DFT results

Q: What does r2SCAN+rVV10 with HSE06 band edges give for Mg-site Al in Cd1 Mg1 Te4 Zn2 (space group I-42m)?
A: The (0/+) donor level above the valence band is 2.22 eV and the (0/+) donor level below the conduction band is 0.02 eV.

Q: What does r2SCAN+rVV10 with HSE06 band edges give for Te-site I in Sc1 Si1 Te3 (space group P-31m)?
A: The (0/+) donor level above the valence band is 1.19 eV and the (0/+) donor level below the conduction band is 0.05 eV.

Task: estimate the HSE result for Sb on the O site in B1 Ca3 O3 Sb1 (space group P6<sub>3</sub>/mmc) (remark: further charges may be stable).
Answer: (2+/3+) triple donor level above the valence band 0.14 eV, (2+/3+) triple donor level below the conduction band 2.75 eV, (+/2+) double donor level above the valence band 0.47 eV, (+/2+) double donor level below the conduction band 2.42 eV, (−/+) transition level above the valence band 2.12 eV and (−/+) transition level below the conduction band 0.78 eV

Task: estimate the HSE result for an interstitial H atom in Au<sub>2</sub>O<sub>3</sub> (digold trioxide) (space group Fdd2) (remark: further charges may be stable).
Answer: (0/+) donor level above the valence band 1.77 eV and (0/+) donor level below the conduction band 0.74 eV